Simulation summary

## Ti3Fe2Zn in P4/mmm
PBEsol+DMFT results
electronic heat capacity coefficient γ: 7.182 mJ/(mol K²)

## α-PbO2-type manganese(II) fluoride (MnF2)
r2SCAN+U results
vibrational entropy (50 K): 5.7 J/(mol K)
vibrational entropy (100 K): 21.3 J/(mol K)
vibrational entropy (200 K): 53.1 J/(mol K)
vibrational entropy (298 K): 78.0 J/(mol K)
vibrational entropy (600 K): 126.6 J/(mol K)
vibrational entropy (1000 K): 164.1 J/(mol K)
lab value: MnF2 (rutile, P42/mnm): standard entropy 22.05 cal/(mol K) (298 K)

## Nb5Mn4Ru in P4/mmm
PBEsol+DMFT results
electronic heat capacity coefficient γ: 13.11 mJ/(mol K²)

## InCr(BO3)2 in R-3
r2SCAN+U results
vibrational entropy (50 K): 4 J/(mol K)
vibrational entropy (100 K): 23 J/(mol K)
vibrational entropy (200 K): 78 J/(mol K)
vibrational entropy (298 K): 131 J/(mol K)
vibrational entropy (600 K): 259 J/(mol K)
vibrational entropy (1000 K): 372 J/(mol K)

## melt-quenched amorphous Sb34Se25Te23Ge18
r2SCAN+rVV10 results
remark: a learned potential made the glass
vibrational entropy at 300 K: 5.52 k_B per atom
zero-point energy: 20.9 meV/atom

## EuHg5 in Cmmm
DFT-r2SCAN results
energy above hull: 7 meV/atom
cohesive energy: 1.07 eV/atom
states at Fermi level: 0.49 per eV per atom
unenhanced Sommerfeld coefficient: 6.84 mJ/(mol K²)
density: 12.35 g/cm³
formation energy with spin-orbit coupling: -0.334 eV/atom

## ScPtGa5 in P4/mmm
DFT-r2SCAN results
energy above hull: 26 meV/atom
cohesive energy: 3.97 eV/atom
states at Fermi level: 0.33 per eV per atom
unenhanced Sommerfeld coefficient: 5.39 mJ/(mol K²)
density: 8.09 g/cm³
formation energy with spin-orbit coupling: -0.549 eV/atom

## La3BS6 in Cmc21
DFT-r2SCAN results
isochoric heat capacity (50 K): 61 J/(mol K)
isochoric heat capacity (100 K): 132 J/(mol K)
isochoric heat capacity (200 K): 198 J/(mol K)
isochoric heat capacity (298 K): 222 J/(mol K)
isochoric heat capacity (600 K): 242 J/(mol K)
isochoric heat capacity (1000 K): 246 J/(mol K)

## CuPtCo2O4 in P2/c, at 6 GPa
PBEsol+DMFT results
electronic heat capacity coefficient γ: 3.848 mJ/(mol K²)

## VNiSi in Pnma
r2SCAN+DMFT at 600 K with a fixed double counting results
magnetic ions' share of the states at the poorer edge of the gap by DMFT, taken as 0 if there is no gap or a wide band sets it: 0.00 %
electronic heat capacity coefficient by DMFT: 7.29 mJ/(mol K²)

## ordered AlZr0.5Ti0.5 in P4mm
PBEsol+DMFT results
electronic heat capacity coefficient γ: 4.794 mJ/(mol K²)

## ordered Ta0.5Nb0.5B in Amm2
DFT-r2SCAN results
energy above hull: 0.0 meV/atom
cohesive energy: 7.56 eV/atom
states at Fermi level: 0.22 per eV per atom
unenhanced Sommerfeld coefficient: 1.04 mJ/(mol K²)
density: 10.84 g/cm³
formation energy with spin-orbit coupling: -0.871 eV/atom